When orthorhombic FePd$_{15}$O$_{16}$ [Fmmm, no. 69] is calculated with r²SCAN+U (remark: the magnetic order is undecided), the net magnetic moment is 3.93 μB per formula unit.

We ran r²SCAN+rVV10 on tetragonal Hg$_4$CdSe$_5$ [I$\bar{4}$m2, no. 119] and found that its net magnetic moment is 0.00 μB per formula unit.

We ran r²SCAN+SOC on UFe2Ge2 [No. 139] (remark: doubtful) and found that its net magnetic moment is 1.79 μB per formula unit.

When Li2MgGa [R-3m] is calculated with r²SCAN, the net magnetic moment is 0.00 μB per formula unit.

We ran r²SCAN on rhombohedral YHfPd$_6$ [R$\bar{3}$m, no. 166] and found that its net magnetic moment is 0.00 μB per formula unit.

When orthorhombic MnTa$_3$O$_6$ [Immm, no. 71] is calculated with GGA-PBE, the net magnetic moment is 0.00 μB per formula unit.

When orthorhombic Cs$_2$SnBr$_2$F$_2$ [Pnma, no. 62] is calculated with r²SCAN, the net magnetic moment is 0.00 μB per formula unit.

We ran r²SCAN+rVV10 on monoclinic Nb$_2$MoSe$_2$S$_4$ [Cm, no. 8] and found that its net magnetic moment is 0.00 μB per formula unit.

We ran r²SCAN+rVV10 on monoclinic Cs$_2$MnRhS$_4$ [C2/c, no. 15] and found that its net magnetic moment is 0.00 μB per formula unit.

We ran r²SCAN on hexagonal TiCrC$_2$ [P6$_3$/mmc, no. 194] and found that its net magnetic moment is 0.00 μB per formula unit.

We ran r²SCAN on orthorhombic VNiB [Cmcm, no. 63] and found that its net magnetic moment is 0.00 μB per formula unit.

We ran r²SCAN+rVV10 on thiospinel CuTi2S4 [Fd-3m] and found that its net magnetic moment is 0.73 μB per formula unit.

We ran r²SCAN+rVV10 on tetragonal TlHo$_2$(AsO$_4$)$_3$ [I4$_1$/a, no. 88] (remark: 4f moments left out) and found that its net magnetic moment is 0.00 μB per formula unit.

When tetragonal Sr$_3$LaV$_3$O$_{10}$ [P4/mmm, no. 123] is calculated with r²SCAN (remark: the magnetic order is undecided), the net magnetic moment is 0.81 μB per formula unit.

We ran r²SCAN+rVV10 on hexagonal CsLaS$_2$ [P6$_3$/mmc, no. 194] and found that its net magnetic moment is 0.00 μB per formula unit.

When L10 NiFe [P4/mmm, no. 123] is calculated with GGA-PBE, the net magnetic moment is 3.25 μB per formula unit.

We ran r²SCAN on CrCu3Te2Se2 [Cmm2] (remark: another spin order may be lower) and found that its net magnetic moment is 1.05 μB per formula unit.

We ran r²SCAN on triclinic CaFeVO$_5$ [P$\bar{1}$, no. 2] and found that its net magnetic moment is 0.00 μB per formula unit.

We ran GGA-PBEsol on hexagonal Nb$_2$RuCo$_3$ [P6$_3$/mmc, no. 194] (remark: another spin order may be lower) and found that its net magnetic moment is 1.10 μB per formula unit.

When tetragonal Ba$_3$Ti$_2$S$_6$ [I4/mmm, no. 139] is calculated with GGA-PBEsol, the net magnetic moment is 0.28 μB per formula unit.

When orthorhombic LaZr$_3$N$_5$ [Pnma, no. 62] is calculated with r²SCAN, the net magnetic moment is 0.00 μB per formula unit.

When tetragonal Fe$_2$Ge [I4/mmm, no. 139] is calculated with GGA-PBEsol, the net magnetic moment is 4.39 μB per formula unit.

When orthorhombic Zr$_2$W$_3$Re [Pmma, no. 51] is calculated with r²SCAN, the net magnetic moment is 0.00 μB per formula unit.

We ran r²SCAN+U on triclinic MgTiV$_2$O$_8$ [P$\bar{1}$, no. 2] and found that its net magnetic moment is 0.00 μB per formula unit.